Compound & Symmetry & System & Method & Remark & Result \\
\hline
ordered GeSe$_{0.875}$S$_{0.125}$ & No. 2 & S$_{Se}$ center, 2i site at (0.39, 0.41, 0.65), under the growth conditions most favorable for the defect & r2SCAN+rVV10 with HSE06 band edges & - & formation energy at the VBM for charge state 0 0.02 eV \\
indium tellurate & No. 150 & Sn$_{In}$ center, 3f position, fractional coordinates 0.71, 0, 0.5, optimal growth conditions for forming this defect & r2SCAN with HSE06 band edges & - & formation energy at the VBM for charge state +1 -2.57 eV; formation energy at the VBM for charge state 0 0.49 eV \\
BaB$_2$Se$_4$ & No. 66 & Be$_{B}$ center, in the growth limit that most favours this defect & r2SCAN+rVV10 with HSE06 band edges & further charges may be stable & formation energy at the VBM for charge state 0 0.94 eV; formation energy at the VBM for charge state -1 1.49 eV \\
lead hydroxyiodide & No. 62 & F$_{O}$ center, μ$_i$ fixed by the host's decomposition phases & r2SCAN with HSE06 band edges & - & formation energy at the VBM for charge state +3 0.27 eV; formation energy at the VBM for charge state +1 -0.18 eV; formation energy at the VBM for charge state -1 4.51 eV \\
CuPdSbS3 & P212121 & Cu vacancy, in the growth that favours it most & r2SCAN with HSE06 band edges & - & formation energy at the VBM for charge state 0 0.93 eV; formation energy at the VBM for charge state -1 0.95 eV \\
sodium copper titanium sulfide (NaCuTiS$_3$) & No. 62 & V$_{Ti}$ center, in the growth limit that most favours this defect & r2SCAN with HSE06 band edges & further charges may be stable & formation energy at the VBM for charge state 0 1.75 eV; formation energy at the VBM for charge state -1 2.18 eV; formation energy at the VBM for charge state -2 2.40 eV \\
ordered Mg$_{0.75}$Cd$_{0.25}$Te & No. 115 & Te$_{i}$ center, in the growth limit that most favours this defect & r2SCAN+rVV10 with HSE06 band edges & - & formation energy at the VBM for charge state +2 0.81 eV; formation energy at the VBM for charge state +1 1.02 eV; formation energy at the VBM for charge state 0 1.39 eV; formation energy at the VBM for charge state -1 4.44 eV; formation energy at the VBM for charge state -2 7.09 eV \\
double perovskite NbDySr$_2$O$_6$ & - & Li$_{Sr}$ center, in the growth limit that most favours this defect & r2SCAN with HSE06 band edges & - & formation energy at the VBM for charge state +1 1.48 eV; formation energy at the VBM for charge state 0 2.16 eV; formation energy at the VBM for charge state -1 3.19 eV \\
HgCd2Se3 & Cc & Se on Hg's site, in the growth that favours it most & r2SCAN+rVV10 with HSE06 band edges & further charges may be stable & formation energy at the VBM for charge state +2 1.02 eV; formation energy at the VBM for charge state +1 1.14 eV; formation energy at the VBM for charge state 0 1.49 eV \\
calcium ferrite-type magnesium aluminate & No. 62 & O$_{i}$ center, in the growth limit that most favours this defect & r2SCAN with HSE06 band edges & further charges may be stable & formation energy at the VBM for charge state +2 2.83 eV; formation energy at the VBM for charge state +1 3.08 eV; formation energy at the VBM for charge state 0 3.53 eV; formation energy at the VBM for charge state -1 7.71 eV; formation energy at the VBM for charge state -2 11.78 eV \\
PZT 50/50 & No. 160 & Bi$_{Pb}$ center, Wyckoff site 3a, (x, y, z) = (0, 0, 0.5), atomic chemical potentials minimizing the defect formation energy & r2SCAN with HSE06 band edges & further charges may be stable & formation energy at the VBM for charge state +1 -1.86 eV \\
zinc blende Ge$_{0.5}$Si$_{0.5}$ & - & Pd$_{Ge}$ center, in the growth limit that most favours this defect & r2SCAN with HSE06 band edges & further charges may be stable & formation energy at the VBM for charge state -1 2.57 eV; formation energy at the VBM for charge state -2 3.62 eV; formation energy at the VBM for charge state -3 5.19 eV \\
zinc sulfate & No. 62 & V$_{Zn}$ center, in the growth limit that most favours this defect & r2SCAN with HSE06 band edges & By its imaginary polar vibration the perfect crystal would distort at 0 K, and these numbers are for the undistorted form & formation energy at the VBM for charge state +2 2.44 eV; formation energy at the VBM for charge state -1 3.84 eV; formation energy at the VBM for charge state -2 5.77 eV \\
dicalcium aluminate & No. 69 & Ca$_{Al}$ center, 8g site at (0.32, 0, 0), under growth conditions most favorable to the defect & r2SCAN with HSE06 band edges & further charges may be stable & formation energy at the VBM for charge state +1 2.44 eV; formation energy at the VBM for charge state 0 1.99 eV; formation energy at the VBM for charge state -1 3.29 eV \\
yttrium oxyfluoride & No. 14 & C$_{O}$ center, in the growth limit that most favours this defect & r2SCAN with HSE06 band edges & further charges may be stable & formation energy at the VBM for charge state +4 -6.54 eV; formation energy at the VBM for charge state +3 -3.91 eV; formation energy at the VBM for charge state +2 -1.83 eV; formation energy at the VBM for charge state +1 0.95 eV; formation energy at the VBM for charge state 0 4.01 eV; formation energy at the VBM for charge state -1 7.61 eV \\
barium hexafluorogermanate & No. 166 & Cr$_{Ge}$ center, in the growth limit that most favours this defect & r2SCAN with HSE06 band edges & Its formation energy is below zero at every Fermi level, so either the crystal takes up this defect in bulk, or a competing phase that would limit it isn't listed & formation energy at the VBM for charge state +2 -2.50 eV; formation energy at the VBM for charge state +1 -2.19 eV; formation energy at the VBM for charge state 0 -0.14 eV; formation energy at the VBM for charge state -1 4.00 eV; formation energy at the VBM for charge state -2 12.40 eV; formation energy at the VBM for charge state -3 19.83 eV \\